orthorhombic W2Sc5C7 [Cmmm] | r2SCAN | 3d orbital population per Sc atom (occupied states): 1.8 | barycentre of the filled part of the Sc 3d band referenced to the Fermi energy: -2.63 eV | 5d orbital population per W atom (occupied states): 4.7 | barycentre of the filled part of the W 5d band referenced to the Fermi energy: -3.35 eV | 2p orbital population per C atom (occupied states): 3.3 | barycentre of the filled part of the C 2p band referenced to the Fermi energy: -3.97 eV
tetragonal CoMnN2 [P-4m2], 1 + 1 superlattice | SevenNet-0 (machine-learned potential) | arithmetic mean of the Voigt and Reuss shear moduli: 28.84 GPa | polycrystalline Young's modulus (Hill): 83.21 GPa | ν_VRH: 0.443 | longitudinal acoustic velocity (polycrystalline average): 6.795 km/s | S-wave velocity of the polycrystalline material: 2.179 km/s | elastic Debye temperature θD: 346.3 K
tetragonal BeFr3H5 [I4/mcm] | r2SCAN | electron mass m* in the basal (ab) plane: 0.83 m₀ | effective electron mass in the c direction: 0.64 m₀
tetragonal Pd8CoZrSc2 [P4/mmm] | r2SCAN (remark: the magnetic order is undecided) | maximum local magnetic moment: 1.82 μ_B | Js: 0.11 T | spin polarization ratio at the Fermi energy (absolute value): 39 %
trigonal ZnAg7Au3 [P3], neutral Ag-site vacancy (next to 7 Ag, 2 Au and 2 Zn), 33-atom cell, from the pure elements | r2SCAN | defect formation enthalpy ΔHf: 0.73 eV
monoclinic Ga2NiGeO6 [C2/c] | r2SCAN+U and HSE06 | highest infrared-active longitudinal optical mode frequency: 837 1/cm
triclinic C18H4Cl4N4S4 [P-1] | r2SCAN+rVV10 | average QTAIM charge of C: 0.23 e | average QTAIM charge of H: 0.13 e | average QTAIM charge of N: -1.26 e | average QTAIM charge of S: 0.31 e | average QTAIM charge of Cl: -0.21 e
tetragonal Ba2Se3 [I4_1md] | r2SCAN+rVV10 | electron mass m* in the basal (ab) plane: 0.36 m₀ | effective electron mass in the c direction: 42 m₀
hexagonal PdIr [P-6m2] | PET-OMAD-S (machine-learned potential) | volume: 14.3 Å^3/atom
orthorhombic RhTbGe [Pnma] | r2SCAN | imaginary part of the interband dielectric function at 3 eV: 12 | imaginary part of the interband dielectric function at 5 eV: 8.3
hexagonal V7Ta3Si6(10-11) surface [P-62m] | r2SCAN | surface energy: 2.61 J m⁻²
Mg3In2S6 [R3] | r2SCAN+rVV10 | electric field gradient Vzz at Mg: -1.22 ×10²¹ V/m² | asymmetry parameter of the electric field gradient at Mg: 0.13 | abs(CQ) for Mg: 5.87 MHz | highest nuclear quadrupole resonance frequency of magnesium: 1.76 MHz